{"formula": "La1 Mg4 Y1", "sg": "F-43m", "xc": "DFT (r2SCAN)", "unit cell volume [Å³]": 651.6, "number of formula units Z": 4}
{"formula": "KCuZrTe3", "sg": "Cmcm", "xc": "DFT (r2SCAN)", "unit cell volume [Å³]": 715.2, "number of formula units Z": 4, "volume per atom [Å³]": 29.80}